DFT results

Task: estimate the PBEsol+DMFT result for B2 PtTi.
Answer: electronic heat capacity coefficient γ 7.616 mJ/(mol K²)

Q: What does PBEsol+DMFT give for CdVO3 (I4/mcm)?
A: The electronic heat capacity coefficient γ is 10.710 mJ/(mol K²).

Q: What does PBEsol+DMFT give for In3Ni2Sn (No. 42)?
A: The electronic heat capacity coefficient γ is 7.530 mJ/(mol K²).

Q: What does PBEsol+DMFT give for Mg2RuIn3 (R-3m)?
A: The electronic heat capacity coefficient γ is 5.646 mJ/(mol K²).

Task: estimate the PBEsol+DMFT result for CoInS2 (No. 166) (with the lattice vectors of AuCoS2).
Answer: electronic heat capacity coefficient γ 2.880 mJ/(mol K²)

Q: What does PBEsol+DMFT give for Ag2Al3Ni (No. 156)?
A: The electronic heat capacity coefficient γ is 5.922 mJ/(mol K²).

Q: What does PBEsol+DMFT give for TiNb3W3Al (R3) (+0.75% uniaxial strain along [11-20])?
A: The electronic heat capacity coefficient γ is 9.056 mJ/(mol K²).

Task: estimate the PBEsol+DMFT result for rock-salt CTi (No. 225) (-1% axial strain in the [110] direction).
Answer: electronic heat capacity coefficient γ 0.694 mJ/(mol K²)
Experimentally, unstrained CTi (B1 (NaCl type), Fm-3m) has a Sommerfeld coefficient of 0.51 mJ/(mol K²).

Q: What does PBEsol+DMFT give for AsGe3V12 (No. 202)?
A: The electronic heat capacity coefficient γ is 79.38 mJ/(mol K²).

Task: estimate the PBEsol+DMFT result for AgTi (No. 166).
Answer: electronic heat capacity coefficient γ 9.270 mJ/(mol K²)

Task: estimate the PBEsol+DMFT result for InNScTi2 (No. 123).
Answer: electronic heat capacity coefficient γ 15.325 mJ/(mol K²)

Task: estimate the PBEsol+DMFT result for CMgTi2 (No. 166).
Answer: electronic heat capacity coefficient γ 6.648 mJ/(mol K²)